compound	symmetry	functional	orientationally averaged refractive index in the long-wavelength limit	optical birefringence (extraordinary minus ordinary)
TaGaBa2O6	Fm-3m, #225	PBEsol	2.211	0.000